Nb2Se9 (P-1)
functional: HSE06
computed band-gap energy: 1.48 eV

HfK2H6 (#189)
functional: BLYP
lowest optical-branch frequency at the BZ center (negative for an imaginary mode): 71.22 cm^-1
orientationally averaged electronic relative permittivity ε_r,∞: 3.513
static refractive index n(0) averaged over directions: 1.874
refractive index difference n_e − n_o: 0.183

GaZn6AuBa2 (#12)
functional: r2SCAN
density of states at the Fermi level with spin-orbit coupling: 0.40 per eV per atom

C2/c PrNbO4(110) on C2/c BiVO4(11-1)
functional: r²SCAN+rVV10
interfacial work of separation: 2.10 J/m²
smallest cross-interface atomic separation: 2.33 angstrom
dipole potential step across the interface: -1.61 eV

Mg14SiSb (P-6m2)
functional: r2SCAN
rigidity modulus: 19.6 GPa
modulus of elasticity: 51.2 GPa
Poisson's ratio: 0.31
crystal density: 2.34 g/cc
bulk modulus: 44.4 GPa
universal anisotropy index A^U: 0.42

InMgSrBa (#216)
functional: PET-OMat-S (machine-learned potential)
longitudinal sound velocity v_l (polycrystalline): 3.211 km s⁻¹
speed of sound (shear waves, polycrystal): 1.872 km s⁻¹
θ_D from elastic constants: 185.2 K

SbSO (I4/mmm)
functional: HISS
lowest optical-branch frequency at the BZ center (negative for an imaginary mode): -141.4 cm^-1

Co2FeV3(PO4)6 (P1)
functional: r²SCAN+U
effective mass of electrons: 24.00 m_0

AlInMnTe4 (#82), 300 K
functional: r²SCAN+rVV10
lattice component of thermal conductivity (κ_l): 3.5 W/m-K
isotope-pure lattice thermal conductivity (LTC): 3.6 W/m-K
lattice thermal conductivity at a grain size of 100 nm: 1.9 W/m-K
lattice thermal diffusivity α_L: 3.0 mm²/s
constant-volume volumetric heat capacity ρc_v: 1.19 MJ/(m³ K)
heat-capacity-weighted anharmonic phonon linewidth as a percentage of frequency: 1.2

PbTlSbBr6 (#149)
functional: r2SCAN
computed smallest direct gap: 2.495 eV

nickel trialuminide (NiAl3) (#47)
functional: PET-OMAD-S (machine-learned potential)
remark: without LO-TO splitting
ω_max(Γ): 411 cm^-1

fergusonite-type europium tantalate
functional: r2SCAN
opposite-spin valence band edge below the VBM: 0.40 eV
absolute difference between majority- and minority-spin CBM energies: 3.59 eV

RhNaCl4 (#15)
functional: r²SCAN+rVV10
effective mass of electrons: 4.60 m_0

HfSi2O6 (C2/c)
functional: r2SCAN
computed E_g (direct): 6.33 eV
computed E_g (with SOC): 6.19 eV

yttrium trifluoride (YF3) (#176), V(F) center, at the allowed chemical potentials that minimize its formation energy
functional: r²SCAN with HSE06 band edges
formation energy (charge +1, Fermi level at VBM): -6.45 eV
formation energy (charge 0, Fermi level at VBM): 0.86 eV
formation energy (charge -1, Fermi level at VBM): 9.32 eV
formation energy (charge -2, Fermi level at VBM): 19.79 eV
formation energy (charge -3, Fermi level at VBM): 30.30 eV

Cd2Pd3Na3 (#189)
functional: r2SCAN
electronic density of states at the Fermi level N(E_F): 0.25 per eV per atom